Simulation summary

Li2NbCl6 (Pnnm) by r2SCAN shifted to the HSE06 gap => RI at 589 nm (along a) 1.90, index of refraction along b at a wavelength of 589 nm 1.94, index of refraction along c at a wavelength of 589 nm 1.91
YAgF4 (Cmmm) by r2SCAN shifted to the HSE06 gap => RI at 589 nm (along a) 1.53, index of refraction along b at a wavelength of 589 nm 1.48, index of refraction along c at a wavelength of 589 nm 1.52
Ca6N3IBr2 (P-3m1) by r2SCAN shifted to the HSE06 gap => ordinary index no at 589 nm (E ⊥ c) 2.22, index of refraction along c at a wavelength of 589 nm 2.26
HfTi2O6 (C2/m) by r2SCAN shifted to the HSE06 gap => index of refraction along c at a wavelength of 589 nm 2.19, index of refraction for 589 nm light polarized perpendicular to the bc-plane 2.28, index of refraction along b at a wavelength of 589 nm 2.29
NaAc2TaO6 (P21/c) by r2SCAN shifted to the HSE06 gap => n at 589 nm along the indicatrix axis 16° from the crystallographic c axis 2.00, index of refraction along b at a wavelength of 589 nm 2.02, n (λ = 589 nm, E at 19° to a) 2.03
Mn13Al4Sb2Si2O28 (C2/m) by r2SCAN+U shifted to the HSE06 gap => refractive index along c* at a wavelength of 589 nm 1.86, index of refraction along b at a wavelength of 589 nm 1.89, RI at 589 nm (along a) 1.89 [experiment: refractive index 1.92 (katoptrite, single crystal, at 589 nm, least principal value)]
Ca2Ni3O8 (C2/m) by r2SCAN+U shifted to the HSE06 gap => refractive index n for 589 nm light polarised nearly normal to the b–c plane 2.52, n at 589 nm along the indicatrix axis 3° from the crystallographic c axis 2.87, index of refraction along b at a wavelength of 589 nm 2.88
Cs3CuHg2F9 (C2/m) by r2SCAN shifted to the HSE06 gap => n (λ = 589 nm, E at 45° to a) 1.68, n at 589 nm along the indicatrix axis 45° from the crystallographic c axis 1.70, index of refraction along b at a wavelength of 589 nm 1.70
Rb2LiNp2S6 (C2/m) by r2SCAN+rVV10 shifted to the HSE06 gap => n at 589 nm along the indicatrix axis 16° from the crystallographic c axis 2.36, index of refraction at 589 nm along a principal axis tilted 24° from b 2.49, n (λ = 589 nm, E at 20° to a) 2.74
Li2YPuS4 (P2/m) by r2SCAN shifted to the HSE06 gap => refractive index n for 589 nm light polarised nearly normal to the b–c plane 2.45, index of refraction along b at a wavelength of 589 nm 2.82, n at 589 nm along the indicatrix axis 8° from the crystallographic c axis 2.81
DyCo(CN)6 (P63/mmc) by r2SCAN shifted to the HSE06 gap => ordinary index no at 589 nm (E ⊥ c) 1.57, index of refraction along c at a wavelength of 589 nm 1.60
Sr6ScAl(BO3)6 (R-3) by r2SCAN shifted to the HSE06 gap => ordinary index no at 589 nm (E ⊥ c) 1.72, index of refraction along c at a wavelength of 589 nm 1.73
Zn3Fe2(SeO3)6 (P21/c) by r2SCAN+U shifted to the HSE06 gap => n at 589 nm along the indicatrix axis 40° from the crystallographic c axis 1.92, index of refraction along b at a wavelength of 589 nm 1.98, n (λ = 589 nm, E at 33° to a) 2.04
Cs3Ga4Al5 (I-4m2) by r2SCAN shifted to the HSE06 gap => ordinary index no at 589 nm (E ⊥ c) 4.45, index of refraction along c at a wavelength of 589 nm 6.37
LiCdNbO4 (Cmcm) by r2SCAN shifted to the HSE06 gap => RI at 589 nm (along a) 1.93, index of refraction along b at a wavelength of 589 nm 1.99, index of refraction along c at a wavelength of 589 nm 1.97
Li2Sc2PaSe6 (C2/m) by r2SCAN shifted to the HSE06 gap => refractive index along c* at a wavelength of 589 nm 2.39, RI at 589 nm (along a) 2.54, index of refraction along b at a wavelength of 589 nm 2.55
Ce3ScO4Br4 (Amm2) by r2SCAN+rVV10 shifted to the HSE06 gap => RI at 589 nm (along a) 2.01, index of refraction along b at a wavelength of 589 nm 2.02, index of refraction along c at a wavelength of 589 nm 1.94
C29H20CoN2O3P (C2) by r2SCAN+rVV10 shifted to the HSE06 gap => index of refraction along b at a wavelength of 589 nm 1.80, n at 589 nm along the indicatrix axis 5° from the crystallographic c axis 1.86, refractive index n for 589 nm light polarised nearly normal to the b–c plane 1.88
KNpSnBr6 (P-31c) by r2SCAN+rVV10 shifted to the HSE06 gap => ordinary index no at 589 nm (E ⊥ c) 1.89, index of refraction along c at a wavelength of 589 nm 1.86
Cm2O3 (P-3m1) by r2SCAN shifted to the HSE06 gap => ordinary index no at 589 nm (E ⊥ c) 2.23, index of refraction along c at a wavelength of 589 nm 2.21
RbAuSe2 (Cmcm) by r2SCAN+rVV10 shifted to the HSE06 gap => RI at 589 nm (along a) 1.79, index of refraction along b at a wavelength of 589 nm 2.74, index of refraction along c at a wavelength of 589 nm 3.46
Ba2GeTe2S2 (P21/m) by r2SCAN+rVV10 shifted to the HSE06 gap => index of refraction along b at a wavelength of 589 nm 2.55, index of refraction for 589 nm light polarized perpendicular to the bc-plane 2.66, index of refraction along c at a wavelength of 589 nm 3.03
AgB12H12 (P-1) by r2SCAN+rVV10 shifted to the HSE06 gap => index of refraction at 589 nm along a principal axis tilted 9° from b 1.58, n (λ = 589 nm, E at 34° to a) 1.86, refractive index at 589 nm nearly normal to the ab plane 1.86
CoMoSeO6 (P21212) by r2SCAN+U+rVV10 shifted to the HSE06 gap => RI at 589 nm (along a) 2.31, index of refraction along b at a wavelength of 589 nm 2.39, index of refraction along c at a wavelength of 589 nm 2.14